Computed values

DFT-HSE06 gives YWB4 in Pbam a volume of the unit cell of 252.0 Å³ and a number of atoms in the cell of 24.
DFT-r2SCAN predicts that Pt4Sn3Sb in P63/mmc has a volume of the unit cell (Z = 2) of 326.7 Å³.
HSE06+D3 predicts that Si6Sb3As in R3m has a volume of the unit cell (hexagonal axes) of 722.7 Å³ and a number of atoms in the cell of 30.
DFT-HSE06 gives orthorhombic Cu2GeSe3 in Imm2 a volume of the unit cell (12 atoms) of 262.2 Å³.